LaCmPo6 in #38 was studied in r2SCAN+rVV10, where its SOC-corrected formation energy equals -0.858 eV per atom and its DOS(EF) (with SOC) equals 0.28 per eV per atom.